When Yb₂NiIrO₆ (space group C2/m) is calculated with r²SCAN+U, the ΔE_hull is 117 meV per atom, the density of states at the Fermi level is 0.54 per eV per atom, the bare linear specific-heat coefficient γb is 12.8 mJ/(mol K²), the theoretical density is 10.11 g/cm^3 and the ΔEf with SOC is -2.269 eV/atom.